Calculated properties

According to HSE06 hybrid DFT, CdSnAs2(110) deposited on AgGaTe2(110) (remark: not checked against measurements) has a barrier height for holes going from the film to the substrate of -0.02 eV and a barrier height for electrons going from the substrate to the film of -0.90 eV.
According to r2SCAN+rVV10 with HSE06 band edges, Pnma YScO3(100) on Fd-3m Si(110) has a barrier height for holes going from the film to the substrate of -4.40 eV and a barrier height for electrons going from the substrate to the film of 0.79 eV.